Calculations on In2NP [P3m1] (at 1.5 GPa) with r2SCAN+D4 yield a computed electronic band gap of 0.00 eV.
Calculations on B2NP [P3m1] with r2SCAN+rVV10 yield an average DOS within approximately ±0.4 eV of the Fermi level of 0.171 states/eV per atom.
With r2SCAN, we obtain for UPdGe (001) [Pnma] (terminated by PdGe over U) a WF of 4.38 eV.
Calculations on Ba2VSe3F2 [Pnma] with r2SCAN yield an average QTAIM charge of Ba of 1.61 e, an average QTAIM charge of V of 1.44 e, an average QTAIM charge of Se of -0.98 e and an average QTAIM charge of F of -0.86 e.
With HSE06, we obtain for TaNbW8Mo2 [P-1] a volume per atom of 16.0 A^3/atom.
With r2SCAN, we obtain for Na2Fe2OSe2 [I4/mmm] a Néel point of 95 K, a mean-field ordering temperature of 284 K, a θCW of -100 K, an energy width of the spin-wave spectrum of 49 meV and a highest magnon speed of 13 km s⁻¹.
With PBEsol, we obtain for Cd4HgSTe4 [R3m] a softest optical mode frequency at q = 0 (negative if unstable) of 17.95 cm⁻¹.
Calculations on trigonal Se [P3121] (absolute temperature 300 K) with r2SCAN+rVV10 yield a phonon frequency at which cumulative κ_lat reaches 50% of the total of 40 cm⁻¹ and a phonon frequency at which cumulative κ_lat reaches 90% of the total of 118 cm⁻¹.
With r2SCAN, we obtain for A15 Ta3Au (+2.4% strain along the [110] axis, no transverse cell relaxation) a computed electronic band gap of 0.00 eV. In experiments on unstrained Ta3Au (A15, Pm-3n), the band gap is 0 eV (a metal, no gap).
With r2SCAN, we obtain for CaAg2GeF8 [P2/m] a volume per atom of 14.8 A^3/atom.
Calculations on MgNdNi2P2 [P-3m1] with HSE12s yield an average DOS within approximately ±0.2 eV of the Fermi level of 0.268 states/eV per atom, a spin polarization near EF of 2.95 % and a largest local spin magnetic moment μ_spin of 3.024 μ_B.
With r2SCAN, we obtain for Zr2VN3 [Immm] a density of 6.73 g cm⁻³, an energy relative to competing phases of 59 meV atom⁻¹, a cohesive energy of the solid of 6.76 eV atom⁻¹ and a N(EF) of 0.19 per eV per atom.
With r2SCAN, we obtain for Ba2Ca3Rh2 [C2/m] an imaginary part of the interband dielectric function at 0.5 eV of 43, an imaginary part of the interband dielectric function at 0.75 eV of 26, an imaginary part of the interband dielectric function at 1 eV of 20, an imaginary part of the interband dielectric function at 1.25 eV of 17, an imaginary part of the interband dielectric function at 1.5 eV of 18 and an imaginary part of the interband dielectric function at 2 eV of 16.
With r2SCAN, we obtain for Sc7BCl12 [R3] a total magnetic moment per atom of 0.00 μB per atom.
With r2SCAN+DMFT at 600 K with no U on the anions and a fixed double counting, we obtain for LiMn2Te3 [R3m] (double counting: fixed, bands: r2scan, kelvin: 600, wavelength: 5000) a paramagnetic gap from the DMFT optics calculation of 0.0 eV, a 5000 nm optical reflectivity within DMFT of 67 %, an absorption coefficient at a wavelength of 5000 nm from dynamical mean-field theory of 14.1 per μm, a conductivity spectral weight from 0 to 0.5 eV in DMFT, normalised to its band-theory value of 51 %, an α_sol (flat surface, DMFT) of 63 % and a visible light transmittance of a 10 nm metal film (DMFT) of 44 %.
Calculations on C26H39Cl2N2O4Sc [C2] with r2SCAN+rVV10 yield a first-order pressure coefficient of the electronic gap of -58.9 meV/GPa, a computed band-gap deformation potential dE_g/d ln V of 0.70 eV, a computed hydrostatic deformation potential of the lowest direct gap (dE/d ln V) of 0.30 eV and a K of 11.9 GPa.
With HSE06+BSE, we obtain for Mg2ScTaO6 [R3] (+1.5% biaxial strain in (0001), no Poisson relaxation) an Eb (lowest direct exciton) of 1.097 eV, an energy of the first bright exciton of 5.086 eV and a real part of the complex refractive index at 589 nm with excitonic effects of 2.125.
With HSE06+D3(BJ), we obtain for C8H20Cu2I2N4S4 [P-1] (under 2 GPa) a computed direct gap Eg,dir of 3.176 eV.
Calculations on a carbon substitutional on nitrogen neighboring a carbon substitutional on nitrogen in AlN with PBE0 (remark: C_N–C_N(+3) may not be converged) yield a (+3/+2) charge transition level above the VBM of 1.41 eV.
Calculations on valence-band holes in InSnTe [R-3m] with r2SCAN + SOC (remark: The undoped crystal's own electrons and holes change the coefficient by 10 μV/K or more up to 10¹⁸ per cm³ at 300 K, up to 10¹⁹ at 600 K and up to 10¹⁹ at 900 K, and the second set's often at heavier doping and lower temperature too. Those values, of which some even have their sign reversed, hang on the gap, and on giving electrons and holes the same relaxation time. r2SCAN usually makes a gap too narrow. HSE06 gives these bands a gap of 0.20 eV) yield a S (900 K, doping 1e+18 cm⁻³) of -60 μV K⁻¹, a S (900 K, doping 1e+19 cm⁻³) of 51 μV K⁻¹ and a S (900 K, doping 1e+20 cm⁻³) of 144 μV K⁻¹.
Calculations on a nitrogen vacancy in Ca5Si2N6 [C2/m] (4i site at (0.36, 0, 0.07)) with r2SCAN with HSE06 band edges (remark: further charges may be stable) yield a (+3/+2) charge transition level above the VBM of 0.52 eV, a (+3/+2) charge transition level below the CBM of 3.20 eV, a (+2/+1) charge transition level above the VBM of 0.87 eV, a (+2/+1) charge transition level below the CBM of 2.85 eV, a (+1/−1) charge transition level above the VBM of 2.49 eV and a (+1/−1) charge transition level below the CBM of 1.23 eV.
Calculations on Zr3Pd4Sb4 [I-42m] with r2SCAN yield an in-plane electron effective mass m*ab of 1.0 m_e and an electron effective mass along c of 0.62 m_e.
Calculations on Cd3ZnSe3Te [P3m1] with PET-MAD-S 1.6 (machine-learned potential) yield a volume per atom of 28.8 A^3/atom.
Calculations on PbCdSiS4 [P212121] with r2SCAN+rVV10 yield a total magnetic moment per atom of 0.00 μB per atom.